{"formula": "Ga₂MgSc", "sg": "Cmcm, #63", "xc": "r2SCAN", "energy above hull [meV/atom]": 47, "cohesive energy [eV/atom]": 3.30, "states at Fermi level [per eV per atom]": 0.41, "unenhanced Sommerfeld coefficient [mJ/(mol K²)]": 3.88, "density [g/cm³]": 4.46}
{"formula": "Mn2Te3", "sg": "C2/m", "xc": "r²SCAN+rVV10", "energy above hull [meV/atom]": 13, "cohesive energy [eV/atom]": 3.35, "states at Fermi level [per eV per atom]": 0.31, "unenhanced Sommerfeld coefficient [mJ/(mol K²)]": 3.65, "density [g/cm³]": 6.20, "formation energy with spin-orbit coupling [eV/atom]": -0.458}
{"formula": "HfMn2P2", "sg": "I4/mmm", "xc": "PBEsol+DMFT", "electronic heat capacity coefficient γ [mJ/(mol K²)]": 10.140}
{"formula": "Au₂Pd₃Zr₂", "sg": "C2/m, #12", "xc": "r2SCAN", "energy above hull [meV/atom]": 18, "cohesive energy [eV/atom]": 5.12, "states at Fermi level [per eV per atom]": 0.38, "unenhanced Sommerfeld coefficient [mJ/(mol K²)]": 6.23, "density [g/cm³]": 12.39, "formation energy with spin-orbit coupling [eV/atom]": -0.769}
{"formula": "Ga₃Zr", "sg": "I4/mmm, #139", "case": "spin-orbit: if heavy", "expt.": "Ga3Zr (tetragonal, I4/mmm): Sommerfeld coefficient 2.5 mJ/(mol K²)", "xc": "r²SCAN with the coupling to phonons", "Sommerfeld coefficient γ in r2SCAN, with any correction for spin-orbit coupling [mJ/(mol K²)]": 3.18}
{"formula": "MoSn₂Ti₅", "sg": "I4/mmm, #139", "xc": "r2SCAN", "energy above hull [meV/atom]": 68, "cohesive energy [eV/atom]": 4.74, "states at Fermi level [per eV per atom]": 0.79, "unenhanced Sommerfeld coefficient [mJ/(mol K²)]": 14.96, "density [g/cm³]": 6.75, "formation energy with spin-orbit coupling [eV/atom]": -0.290}
{"formula": "BaSr2In9", "sg": "R-3m", "xc": "r2SCAN", "energy above hull [meV/atom]": 102, "cohesive energy [eV/atom]": 2.70, "states at Fermi level [per eV per atom]": 0.50, "unenhanced Sommerfeld coefficient [mJ/(mol K²)]": 14.3, "density [g/cm³]": 6.35}
{"formula": "NiTe₅", "sg": "P2/m, #10", "xc": "PBEsol+DMFT", "electronic heat capacity coefficient γ [mJ/(mol K²)]": 7.038}